Simulation summary

According to r²SCAN+U, by a search for non-collinear orders, Na2MnNb2O5 [No. 160] has a M_tot (noncollinear) of 0.00 μB per formula unit.